{"formula": "6H-perovskite Ba3MgO9Sb2", "xc": "DFT (LDA)", "E_form [eV atom⁻¹]": -2.63}
{"formula": "SrAuZn2Si", "sg": "I4mm", "xc": "DFT-r2SCAN", "E_form [eV atom⁻¹]": -0.49}
{"formula": "orthorhombic H2KO6P2V", "sg": "Cmc2_1, #36", "xc": "r²SCAN+U", "E_form [eV atom⁻¹]": -2.10}
{"formula": "trigonal O6RaSnTe", "sg": "P312, #149", "xc": "DFT-r2SCAN", "E_form [eV atom⁻¹]": -1.92}
{"formula": "tetragonal BeCu2GeSe4", "sg": "I-4, #82", "xc": "DFT-HSE06", "E_form [eV atom⁻¹]": -0.52}
{"formula": "Cu2CdSiS4", "sg": "I-42m", "xc": "BLYP", "E_form [eV atom⁻¹]": -0.53}
{"formula": "YMn2AlC", "sg": "Cmcm", "xc": "DFT-r2SCAN", "E_form [eV atom⁻¹]": -0.27}
{"formula": "triclinic As6CdGe4Sb2Zn3", "sg": "P1, #1", "xc": "DFT-r2SCAN", "E_form [eV atom⁻¹]": -0.14}
{"formula": "CsRb4I4Cl", "sg": "Immm", "xc": "PET-OMAD-S (machine-learned potential)", "E_form [eV atom⁻¹]": -1.68}
{"formula": "CdGa2Cl8", "sg": "C2/m", "xc": "r²SCAN+rVV10", "E_form [eV atom⁻¹]": -1.40}
{"formula": "beta-pyrochlore CsO6Os2", "xc": "r²SCANh", "E_form [eV atom⁻¹]": -1.29}
{"formula": "orthorhombic Al2AsP2SbTl2", "sg": "Pmm2, #25", "case": "1/1 superlattice", "xc": "DFT-PBEsol", "E_form [eV atom⁻¹]": -0.02}
{"formula": "cubic barium gold germanide BaAu4Ge12", "sg": "Im-3, #204", "xc": "DFT-r2SCAN", "E_form [eV atom⁻¹]": -0.12}
{"formula": "triclinic C16H16N2O5Zn", "sg": "P-1, #2", "xc": "r²SCAN+rVV10", "E_form [eV atom⁻¹]": -0.32}
{"formula": "tetragonal Pt2CuAl intermetallic", "sg": "I4/mmm, #139", "xc": "RPA@r²SCAN", "E_form [eV atom⁻¹]": -0.74}
{"formula": "ScMnAu2", "sg": "P4/mmm", "xc": "MACE-MPA-0 (machine-learned potential)", "remark": "not the ground state", "E_form [eV atom⁻¹]": -0.40}
{"formula": "MgFeMoO4", "sg": "Imm2", "xc": "DFT-HSE06", "E_form [eV atom⁻¹]": -2.06}
{"formula": "orthorhombic titanium niobium phosphide Ti5Nb5P6", "sg": "Amm2, #38", "xc": "DFT-r2SCAN", "E_form [eV atom⁻¹]": -1.07}
{"formula": "monoclinic C2H8CdI2N4Se2", "sg": "P2_1/c, #14", "xc": "r²SCAN+D3(BJ)", "E_form [eV atom⁻¹]": -0.35}
{"formula": "trigonal Re2S4Se2Ta", "sg": "P3m1, #156", "xc": "DFT (LDA)", "remark": "doubtful: it includes the strain energy of another functional's geometry", "E_form [eV atom⁻¹]": -0.55}
{"formula": "tetragonal thallium arsenide Tl4As", "sg": "P4/nbm, #125", "xc": "r²SCAN+rVV10", "E_form [eV atom⁻¹]": 0.01}
{"formula": "hexagonal potassium iron germanide KFe12Ge6", "sg": "P-62m, #189", "xc": "DFT-r2SCAN", "E_form [eV atom⁻¹]": 0.00}
{"formula": "orthorhombic Zr2FeRh intermetallic", "sg": "Cmmm, #65", "xc": "DFT-r2SCAN", "E_form [eV atom⁻¹]": -0.48}
{"formula": "monoclinic calcium cerium thorium nitride Ca2CeThN4", "sg": "P2/m, #10", "xc": "DFT-r2SCAN", "E_form [eV atom⁻¹]": -1.57}
{"formula": "Ba2LuAlSe5", "sg": "P-1", "xc": "r²SCAN+rVV10", "E_form [eV atom⁻¹]": -2.01}
{"formula": "CuFe2GeC2O4F12", "sg": "C2/m", "xc": "r²SCAN+rVV10", "E_form [eV atom⁻¹]": -2.16}
{"formula": "CaSnB2S6", "sg": "R-3", "xc": "DFT-r2SCAN", "E_form [eV atom⁻¹]": -0.81}
{"formula": "Mg2Cd3Se2Te3", "sg": "Imm2", "xc": "r²SCAN+rVV10", "remark": "doubtful: it includes the strain energy of another functional's geometry", "E_form [eV atom⁻¹]": -0.81}
{"formula": "tetragonal MoRu3Al2 intermetallic", "sg": "P4/mmm, #123", "xc": "DFT-HSE06", "remark": "doubtful: it includes the strain energy of another functional's geometry", "E_form [eV atom⁻¹]": -0.61}
{"formula": "tetragonal RbSr2Ca3 intermetallic", "sg": "P4/mmm, #123", "xc": "PBEsol+D3(BJ)", "E_form [eV atom⁻¹]": 0.08}
{"formula": "trigonal Al2Au2HfNi2Zr", "sg": "P3m1, #156", "case": "1/1 superlattice", "xc": "DFT-PBEsol", "E_form [eV atom⁻¹]": -0.63}
{"formula": "orthorhombic Ba2ZnAl5 intermetallic", "sg": "Cmcm, #63", "xc": "DFT-r2SCAN", "E_form [eV atom⁻¹]": -0.20}